When YHf₄Bi (space group Cmcm) is calculated with DFT-r2SCAN, the unit cell volume (24 atoms) is 590.4 Å³.

We ran HSE06+D3 on C10H6Te2 (space group P-1) and found that its conventional cell volume is 474.6 Å³ and its number of formula units Z is 2.

When RbYBiH (space group R3m) is calculated with PET-OMAD-S (machine-learned potential), the cell volume (hexagonal axes) is 433.4 Å³ and the number of atoms in the cell is 12.

When MnCo₄Al₃ (space group Pmmm) is calculated with DFT-r2SCAN, the unit cell volume (Z = 1) is 92.00 Å³.